First-principles data

hexagonal ErGaO3 was studied in r2SCAN, where its electron Fröhlich coupling constant α equals 1.49, its large electron polaron binding energy equals 110.3 meV, its large-polaron mass m_pol (electrons) equals 0.509 m₀, its average LO phonon energy equals 73 meV, its high-frequency relative permittivity used in polaron modelling equals 3.89 and its static dielectric constant used in the polaron calculation equals 12.0.